Calculated properties

With r²SCAN, we obtain for Y3Pt2Ga9 (Immm) a volume of the unit cell of 512.1 Å³ and a number of formula units Z of 2.
Calculations on NaInSeTe (I212121) with SevenNet-0 (machine-learned potential) (remark: doubtful: it relaxed to a cell whose proportions differ from the given one's by over 8%) yield a volume of the unit cell (Z = 4) of 568.0 Å³.
Calculations on InB3O6 (#5) with HSE06 yield a volume of the unit cell (20 atoms) of 240.8 Å³.
With HSE06, we obtain for double perovskite Sr2InOsO6 a volume of the unit cell of 261.0 Å³ and a number of formula units Z of 2.
Calculations on KMoBr6 (#166) with HSE06 (remark: doubtful: it relaxed to a cell whose proportions differ from the given one's by over 8%) yield a volume of the unit cell (hexagonal axes) of 897.1 Å³, a number of atoms in the cell of 24 and a volume per atom of 37.38 Å³.
Calculations on Cs2SrH4 (#139) with PBEsol+SOC yield a volume of the unit cell of 350.1 Å³, a number of atoms in the cell of 14 and a volume per atom of 25.01 Å³.
With HSE06, we obtain for Sc3InN4 (#215) a volume of the unit cell of 117.0 Å³, a number of formula units Z of 1 and a volume per atom of 14.62 Å³.
Calculations on In5Al (#8) with r²SCAN yield a volume of the unit cell of 302.0 Å³, a number of formula units Z of 2 and a volume per atom of 25.17 Å³.